Simulation summary

| formula | space group | method | remark | result |
|---|---|---|---|---|
| CsPuSiS₄ | #2 | r2SCAN+rVV10 | - | energy above hull (E_hull) 0.0 meV atom⁻¹; cohesive energy 4.66 eV per atom; density 4.67 g/cm3; heat of formation with spin-orbit effects included -1.564 eV per atom |
| CsMnScCl₆ | #149 | r2SCAN+U+rVV10 | - | energy above hull (E_hull) 32 meV atom⁻¹; density 2.60 g/cm3 |
| C₂H₄N₈O₆ | #2 | r2SCAN+rVV10 | - | energy above hull (E_hull) 665 meV atom⁻¹; cohesive energy 4.10 eV per atom; density 1.91 g/cm3 |
| Li2MgCoCl6 | R3 | r2SCAN+U | - | energy above hull (E_hull) 35 meV atom⁻¹; density 2.64 g/cm3 |
| LiCo₂TeO₆ | #1 | r2SCAN+U | - | energy above hull (E_hull) 87 meV atom⁻¹; density 5.49 g/cm3; heat of formation with spin-orbit effects included -1.371 eV per atom |
| Ba4NpN5 | I4 | r2SCAN meta-GGA | - | energy above hull (E_hull) 0.0 meV atom⁻¹; cohesive energy 4.59 eV per atom; density 6.96 g/cm3; heat of formation with spin-orbit effects included -0.971 eV per atom |
| AtI | #63 | r2SCAN+rVV10 | - | energy above hull (E_hull) 0.0 meV atom⁻¹; density 6.38 g/cm3; heat of formation with spin-orbit effects included -0.086 eV per atom |
| TiNiSi | #216 | r2SCAN meta-GGA | - | energy above hull (E_hull) 47 meV atom⁻¹; cohesive energy 5.49 eV per atom; density 5.26 g/cm3 |
| Cs2AcNpSe4 | P2/m | r2SCAN+rVV10 | - | energy above hull (E_hull) 10 meV atom⁻¹; cohesive energy 4.58 eV per atom; density 6.01 g/cm3; heat of formation with spin-orbit effects included -1.914 eV per atom |
| C₁₆H₁₈BrNO₂ | #4 | r2SCAN+rVV10 | - | energy above hull (E_hull) 166 meV atom⁻¹; cohesive energy 4.85 eV per atom; density 1.57 g/cm3 |
| GaCrF₃ | #2 | r2SCAN+U+rVV10 | - | energy above hull (E_hull) 210 meV atom⁻¹; density 3.99 g/cm3 |
| Tl₃Pm₂YSe₆ | #12 | r2SCAN+rVV10 | 4f levels left out | energy above hull (E_hull) 2 meV atom⁻¹; density 6.88 g/cm3; heat of formation with spin-orbit effects included -1.564 eV per atom |